With r2SCAN meta-GGA, we obtain for NbZnGa2 intermetallic in No. 123 a position of the reflectivity dip of 490 nm and a dip reflectance of 42 %.
With r2SCAN meta-GGA, we obtain for Sc2Bi intermetallic in No. 139 a position of the reflectivity dip of 640 nm and a dip reflectance of 34 %.
With r2SCAN meta-GGA, we obtain for La2Ni4PdSb3 in P-4m2 a position of the reflectivity dip of 390 nm and a dip reflectance of 35 %.
With r2SCAN meta-GGA, we obtain for WMoCr2 intermetallic in No. 225 a position of the reflectivity dip of 420 nm and a dip reflectance of 57 %.
With r2SCAN meta-GGA, we obtain for Sc6SiSe5 in C2/m a position of the reflectivity dip of 630 nm and a dip reflectance of 21 %.
Calculations on SrMgAgZn intermetallic in No. 160 with r2SCAN meta-GGA yield a position of the reflectivity dip of 400 nm and a dip reflectance of 45 %.
With r2SCAN+rVV10, we obtain for La2Si2I in No. 74 a position of the reflectivity dip of 410 nm and a dip reflectance of 30 %.
Calculations on Sc4MgIr2Ga intermetallic in No. 166 with r2SCAN meta-GGA yield a position of the reflectivity dip of 530 nm and a dip reflectance of 36 %.